When Mg4GaSn [P4/mmm] is calculated with rVV10, the unit cell volume (Z = 1) is 149.4 Å³ and the volume per atom is 24.90 Å³. When LaRh2IrGa4 [R-3m] is calculated with r2SCAN, the volume of the conventional unit cell (hexagonal axes) is 417.8 Å³, the number of formula units Z is 3 and the volume per atom is 17.41 Å³. When ScF3 (scandium fluoride) [Pm-3m] is calculated with PET-MAD-S 1.6+D3(BJ) (machine-learned potential), the unit cell volume (Z = 1) is 65.15 Å³. When ZnCdTe2 [Pm] is calculated with PBEsol, the cell volume V is 123.8 Å³ and the number of formula units Z is 1.